Calculated properties

Calculations on HoGaBr6 (P-1) (no spin) with r2SCAN+rVV10 yield an atomic volume of 33 A^3/atom. With r2SCAN+SOC, we obtain for monoclinic calcium metavanadate (C2/c) a spin splitting ΔE$_{VB}$ of 0.00 meV, a VB spin-splitting coefficient α of 0.00 eV Å, a magnitude of the conduction-band spin splitting of 0.00 meV and a conduction-band spin-splitting coefficient α of 0.00 eV Å. Calculations on CrP3O9 (P21/c) with r2SCAN+U yield a stiffness matrix element C$_{11}$ of 156 GPa, a stiffness matrix element C$_{12}$ of 21.3 GPa, a stiffness matrix element C$_{13}$ of 25.8 GPa, a stiffness matrix element C$_{22}$ of 98.2 GPa, a stiffness matrix element C$_{23}$ of 19.6 GPa and a stiffness matrix element C$_{33}$ of 122 GPa. Calculations on Ba6Au5P (Immm) with r2SCAN meta-GGA yield a C$_{abs}$/V of a small sphere in water (400–700 nm) of 26 μm²/μm³ and a C$_{abs}$/V of a small sphere in water (700–1350 nm) of 12 μm²/μm³.